First-principles data

| crystal | symmetry | case | theory | result |
|---|---|---|---|---|
| orthorhombic Zn5IrY6 | Cmmm | - | r2SCAN | real dielectric function ε1(633 nm) 1.2; optical dielectric constant (imaginary part, 633 nm) 15 |
| Ni3Pt4Cu | P4/mmm | +3% uniaxial strain along [001] | PBEsol | average Poisson strain -1.006 % |